Computed values

Within DFT-HSE06, tetragonal Co1 Ga1 Ni2 (No. 123) (-3% (001) biaxial strain, out-of-plane dimension fixed) is found to have a magnetic moment of 0.68 μB/atom.
Within DFT-HSE06, AmTiSiO5 (Cc) is found to have a sizes of the largest moments within atomic spheres (Am) of 5.53 μB and a sizes of the largest moments within atomic spheres (Ti) of 0.58 μB.